Simulation summary

r2SCAN+rVV10 predicts that β-K2Hg3Ge2S8 has an indirect-exciton binding energy Eb with phonon screening included of 0.0789 eV, a phonon-screened binding energy Eb of the lowest-energy exciton of 0.0789 eV, a radius aX of the lowest-lying exciton (lattice polarisation included) of 11.1 angstrom, an upper phonon energy cutoff capturing nine-tenths of the lattice contribution to screening of 52 meV and an ionic-screening reduction in Eb relative to its value with electronic screening only (lowest exciton, direct or indirect) of 43 %.